Computed values

Formula, Space group, Method, Elastic compliance sum S11 + S12 at 0 K [1/TPa], S13 at 0 K [1/TPa], S33 at 0 K [1/TPa]
BaGe₄O₉ (barium tetragermanate), P321, r2SCAN, 5.67, -1.99, 6.92
Ba3Lu4O9, R3, r2SCAN, 3.72, -0.94, 4.80